DFT results

TiNb2Pt (Ama2) by mBEEF -> ΔHf -0.63 eV/atom